PbAg2C2O6 (space group P-3), on the lattice of CaAg2C2O6 by hybrid DFT (HSE06) → calculated electronic band gap 4.2 eV
Zr2Ni2Sb, (100) film, about 10 Å thick (on the ordered crystal's own axes) by hybrid DFT (HSE06) → calculated electronic band gap 0.0 eV